amorphous Ge13Si5Te72.2Se9.8 / HSE06 (remark: a learned potential made the glass) / calculated energy gap excluding band tails 1.394 eV